According to r2SCAN, BaAu2GaAl in P4/nmm has an interband ε2 (3 eV) of 5.5 and an interband ε2 (5 eV) of 6.4.
At the r2SCAN level, Nb8Ge in Fmmm shows an interband ε2 (0.5 eV) of 159, an interband ε2 (0.75 eV) of 102, an interband ε2 (1 eV) of 77, an interband ε2 (1.25 eV) of 52, an interband ε2 (1.5 eV) of 39 and an interband ε2 (2 eV) of 24.
According to r2SCAN, YSc2N in R-3m has an interband ε2 (0.5 eV) of 55, an interband ε2 (0.75 eV) of 36, an interband ε2 (1 eV) of 32, an interband ε2 (1.25 eV) of 24, an interband ε2 (1.5 eV) of 14 and an interband ε2 (2 eV) of 9.8.
According to r2SCAN, Sr2Au3Al in Fmmm has an interband ε2 (3 eV) of 3.8 and an interband ε2 (5 eV) of 5.3.